Calculated properties

crystal  symmetry  method  result
rhombohedral Zr5Al2B3  #166  r²SCAN+D3(BJ)-ATM  unit cell volume (hexagonal axes) 532.8 Å³; number of formula units Z 3
InGa6AlN8  P-42m  r²SCAN  unit cell volume (16 atoms) 187.5 Å³
tetragonal LaAgN  #129  AM05  unit cell volume (Z = 2) 107.8 Å³; volume per atom 17.97 Å³
orthorhombic KBiTi2O6  #44  r²SCAN  unit cell volume 556.4 Å³; number of formula units Z 4